DFT results

When GdHfF₇ (space group P2₁) is calculated with DFT-r2SCAN, the volume of the unit cell (Z = 2) is 285.3 Å³.
We ran PBEsol+D3 on KNa₂TlBr₄ (space group P2/m) and found that its volume of the unit cell (8 atoms) is 237.8 Å³.
We ran r2SCAN+rVV10 on KCdInSb₂ (space group I4̄m2) and found that its volume of the unit cell (10 atoms) is 321.3 Å³.
We ran DFT-PBEsol on PtCo₄Ni₃ (space group P3m1) and found that its volume of the unit cell is 89.71 Å³ and its number of atoms in the cell is 8.
We ran DFT-HSE06 on NbAl₈ (space group I4/mmm) and found that its volume of the unit cell (18 atoms) is 292.8 Å³.
We ran r2SCAN+U on Rb₃NiO₂(O₂)₂ (space group C2/c) and found that its volume of the unit cell is 803.2 Å³ and its number of atoms in the cell is 40.
We ran PBEsol+D3(BJ) on Ga5AlP2As4 (space group R3) and found that its volume of the unit cell (hexagonal axes) is 776.7 Å³, its number of atoms in the cell is 36 and its volume per atom is 21.57 Å³.
When Ti₃CN₂ (space group P3̄m1) is calculated with PET-MAD-S 1.6 (machine-learned potential), the volume of the unit cell is 58.73 Å³ and the number of formula units Z is 1.
When KTlZrF6 (space group P-31c) is calculated with DFT-r2SCAN, the volume of the unit cell (18 atoms) is 356.6 Å³.
When In2AlGaP2As2 (space group Fmm2) is calculated with MACE-MPA-0 (machine-learned potential), the volume of the unit cell is 798.7 Å³ and the number of formula units Z is 4.
When Tm2TeS2 (space group Immm) is calculated with DFT-PBEsol, the volume of the unit cell is 278.2 Å³ and the number of formula units Z is 2.
When Mn₂FeCo (space group C2/m) is calculated with DFT-r2SCAN, the volume of the unit cell (24 atoms) is 296.9 Å³ and the volume per atom is 12.37 Å³.